Simulation summary

SrMg2Sb2(10-11) grown on AlSb(110) was studied in r2SCAN+rVV10, where its work of separation equals 0.384 J/m², its shortest nearest-neighbour distance across the interface equals 2.77 angstrom and its interfacial dipole energy equals -1.18 eV. Within r2SCAN+rVV10, the NiS2 bilayer (remark: this method failed a lab check: work of separation) is found to have a work of separation of 0.445 J/m². Within r2SCAN+rVV10, MoSi2(001) grown on cubic TaN(100) is found to have a work of separation of 3.29 J/m², a shortest nearest-neighbour distance across the interface of 1.80 angstrom and a work function difference (MoSi2 minus TaN) of 1.50 eV. Within r2SCAN+rVV10, Ti2N(210) grown on hexagonal Si3N4(10-10) (remark: this method failed a lab check: work of separation) is found to have a work of separation of 3.54 J/m². Cr2AlC(0001) grown on Y2BiO2(001) was studied in r2SCAN+rVV10, where its work of separation equals 2.90 J/m², its shortest nearest-neighbour distance across the interface equals 2.53 angstrom and its work function difference (Cr2AlC minus Y2BiO2) equals -0.20 eV. Within r2SCAN+rVV10, HfTe2(0001) grown on V3Ge(111) is found to have a work of separation of 1.97 J/m², a shortest nearest-neighbour distance across the interface of 2.64 angstrom and a work function difference (HfTe2 minus V3Ge) of 0.846 eV. Within r2SCAN+rVV10, R-3m RbLaO2(0001) on R3m MoS2(0001) is found to have a work of separation of 0.32 J/m², a shortest nearest-neighbour distance across the interface of 3.33 angstrom and an interfacial dipole energy of -2.89 eV. Within r2SCAN+rVV10, TiN(100) grown on CdF2(110) (remark: this method failed a lab check: work of separation) is found to have a work of separation of 1.47 J/m². ZrH2(101) grown on NiTe2(0001) was studied in r2SCAN+rVV10, where its work of separation equals 1.30 J/m², its shortest nearest-neighbour distance across the interface equals 2.74 angstrom and its work function difference (ZrH2 minus NiTe2) equals -0.79 eV. Within r2SCAN+rVV10, P63/mmc Zr(0001) on Fd-3m MgAl2O4(111) (remark: this method failed a lab check: work of separation) is found to have a work of separation of 2.75 J/m². KAuO2(001) grown on KInTe2(110) was studied in r2SCAN+rVV10, where its work of separation equals 0.63 J/m², its shortest nearest-neighbour distance across the interface equals 2.62 angstrom and its interfacial dipole energy equals -1.74 eV. Within r2SCAN+rVV10, AgAlSe2(101) grown on rhombohedral InSe(0001) is found to have a work of separation of 0.217 J/m², a shortest nearest-neighbour distance across the interface of 2.90 angstrom and an interfacial dipole energy of 0.276 eV.